Computed values

At the r²SCAN with HSE06 band edges level, the Li_Mg defect in InMg2CuS4 (I-42m) (remark: further charges may be stable) shows an unpaired-electron count n_unp at a net charge of 0 of 1 and an unpaired-electron count n_unp at a net charge of -1 of 0.00.

According to r²SCAN with HSE06 band edges, F on Se's site in Ag5(PO4)Se (P4/nmm) has an unpaired-electron count n_unp at a net charge of +1 of 0.00, an unpaired-electron count n_unp at a net charge of 0 of 1 and an unpaired-electron count n_unp at a net charge of -1 of 0.00.

At the r²SCAN with HSE06 band edges level, the Ta_i defect in Pd3Ta2Se8 (Pbam) (remark: further charges may be stable) shows an unpaired-electron count n_unp at a net charge of +4 of 1, an unpaired-electron count n_unp at a net charge of +3 of 2 and an unpaired-electron count n_unp at a net charge of +2 of 3.

According to r²SCAN with HSE06 band edges, the Sr_i defect in In2SrO4 (Pnma) (remark: further charges may be stable) has an unpaired-electron count n_unp at a net charge of +2 of 0.00 and an unpaired-electron count n_unp at a net charge of +1 of 1.

At the r²SCAN with HSE06 band edges level, N on O's site in NaErO2 (C2/c) (site 8f at 0.23 0.31 0.71) shows an unpaired-electron count n_unp at a net charge of +2 of 1, an unpaired-electron count n_unp at a net charge of +1 of 2, an unpaired-electron count n_unp at a net charge of 0 of 1 and an unpaired-electron count n_unp at a net charge of -1 of 0.00.

At the r²SCAN+rVV10 with HSE06 band edges level, the Cu_Zn defect in ZnTe shows an unpaired-electron count n_unp at a net charge of 0 of 1 and an unpaired-electron count n_unp at a net charge of -1 of 0.00.

According to r²SCAN with HSE06 band edges, Te vacancy in RuTe2 (Pa-3) has an unpaired-electron count n_unp at a net charge of +2 of 0.00, an unpaired-electron count n_unp at a net charge of +1 of 1 and an unpaired-electron count n_unp at a net charge of 0 of 0.00.

At the r²SCAN with HSE06 band edges level, interstitial K in KSnO(PO4) (Pna21) (remark: further charges may be stable) shows an unpaired-electron count n_unp at a net charge of +1 of 0.00 and an unpaired-electron count n_unp at a net charge of 0 of 1.

According to r²SCAN with HSE06 band edges, the N_O defect in orthorhombic As2O5 (crystallographic site 4a located at 0.21, 0.22, 0.25) has an unpaired-electron count n_unp at a net charge of +1 of 0.00, an unpaired-electron count n_unp at a net charge of 0 of 1 and an unpaired-electron count n_unp at a net charge of -1 of 0.00.

According to r²SCAN+rVV10 with HSE06 band edges, Zr on Bi's site in BiI3 (P-31m) has an unpaired-electron count n_unp at a net charge of +1 of 0.00, an unpaired-electron count n_unp at a net charge of 0 of 1, an unpaired-electron count n_unp at a net charge of -1 of 0.00 and an unpaired-electron count n_unp at a net charge of -3 of 2.

At the r²SCAN with HSE06 band edges level, the Sr_Ca defect in double perovskite WCaSr2O6 (P21/c) (remark: further charges may be stable) shows an unpaired-electron count n_unp at a net charge of +2 of 0.00, an unpaired-electron count n_unp at a net charge of +1 of 1 and an unpaired-electron count n_unp at a net charge of 0 of 0.00.

At the r²SCAN with HSE06 band edges level, the O_i defect in SrSnP2O8 (C2/c) shows an unpaired-electron count n_unp at a net charge of +2 of 0.00, an unpaired-electron count n_unp at a net charge of +1 of 1, an unpaired-electron count n_unp at a net charge of 0 of 0.00, an unpaired-electron count n_unp at a net charge of -1 of 1 and an unpaired-electron count n_unp at a net charge of -2 of 0.00.